{"compound": "C12H14N2", "space_group": "P21", "method": "r2SCAN+rVV10", "convex hull distance ΔE_hull [meV atom⁻¹]": 142, "cohesion energy [eV/atom]": 4.87, "calculated density [g/cm3]": 1.26}
{"compound": "SrMgPt2Al", "space_group": "I-4m2", "method": "DFT (r2SCAN)", "CIE L*": 81, "redness (a*)": -1, "CIELAB b*": 13, "colour coordinate C* (CIELAB)": 13}
{"compound": "Zn5Se4Te", "space_group": "P3m1", "method": "Stillinger-Weber (force field)", "arithmetic mean of the Voigt and Reuss shear moduli [GPa]": 31.45, "modulus of elasticity (Hill average) [GPa]": 82.71, "c11 [GPa]": 137.1, "c12 [GPa]": 62.53, "c13 [GPa]": 44.98, "c33 [GPa]": 102.9}
{"compound": "ScSbTe3", "space_group": "Pnma", "system": "(001) surface", "method": "r2SCAN+D4", "specific surface energy [J m⁻²]": 0.15}
{"compound": "CsNaSb", "space_group": "I4/mmm", "method": "r2SCAN+rVV10", "electronic density of states N(E_F) with SO coupling [per eV per atom]": 0.013}
{"compound": "Ba2AgTe", "space_group": "Cmcm", "method": "r2SCAN+rVV10", "mean Bader charge on barium atoms [e]": 1.27, "mean Bader charge on silver atoms [e]": -1.09, "mean Bader charge on tellurium atoms [e]": -1.44}
{"compound": "Pm-3m HfRu(100) on P4/mmm Ba2Nb5O9(001), fit 2", "method": "r2SCAN+rVV10", "work of separation [J m⁻²]": 2.55, "smallest cross-interface atomic separation [Å]": 2.20, "V_CPD [eV]": 1.10}
{"compound": "Bi4V2O11", "space_group": "Cm", "method": "DFT (r2SCAN)", "ratio of bulk to shear moduli (K/G)": 1.74, "speed of longitudinal sound waves [km s⁻¹]": 3.45, "transverse elastic wave velocity v_t [km s⁻¹]": 1.97, "mean sound velocity v_m [km s⁻¹]": 2.19, "Debye temperature [K]": 269, "κ_min [W/mK]": 0.70}
{"compound": "amorphous Ti52La36Al12 oxide", "method": "r2SCAN+rVV10", "remark": "a learned potential made the glass; this method failed its lab check; its conductivities tend to be low", "thermal conductivity at 600 K from Allen-Feldman theory [W/mK]": 1.03}
{"compound": "R-3c Al2O3(01-12) on I41/amd NbBO4(110)", "method": "r2SCAN+rVV10 with HSE06 band edges", "VBO (Al2O3 − NbBO4) [eV]": -0.347, "CBO (Al2O3 − NbBO4) [eV]": 3.55}
{"compound": "lithium niobite (LiNbO2)", "method": "DFT (r2SCAN)", "heat of formation [eV/atom]": -2.67}
{"compound": "LaNbGa", "space_group": "P4/nmm", "method": "DFT (r2SCAN)", "CIE L*": 77, "redness (a*)": 0.00, "CIELAB b*": -3, "colour coordinate C* (CIELAB)": 3}